First-principles data

HSE06 predicts that orthorhombic BaGe2 (101) (Ge-terminated, with BaGe3 beneath, from the bulk band edges) has a surface electron affinity of 2.90 eV. r2SCAN+U predicts that monoclinic K2Co(HPO3)2·2H2O (001) (C2/m) (H-terminated, with O beneath, from the bulk band edges) has a surface electron affinity of 1.68 eV. r²SCAN predicts that orthorhombic Al2N4Sr3 (101) (Pnna) (Sr-terminated, with Sr and N beneath, from the bulk band edges) has a surface electron affinity of -0.25 eV. r2SCAN+rVV10 gives tetragonal BaTe3 (110) (P-421m) (terminated by half a layer of Ba, with Te beneath, from the bulk band edges) a surface electron affinity of 2.32 eV.